First-principles data

1. CsLiCeO₃ (Cmcm, No. 63): DFT-r2SCAN electron effective mass along a 15 m_e, electron effective mass along [001] 26 m_e
2. NaLiHSiB₃O₈ (P2₁/c, No. 14): r²SCAN+D3 rigidity modulus μ of the isotropic aggregate 38.3 GPa, isotropic Young's modulus 94.0 GPa, ν_iso 0.228, stiffness matrix element C11 126 GPa, stiffness matrix element C12 27.7 GPa, stiffness matrix element C13 9.6 GPa